Compound; Space group; Theory; Cell volume V (12 atoms) [Å³]
CrCo2Zn3; Cmmm, orthorhombic; PET-OMat-S (machine-learned potential); 154.2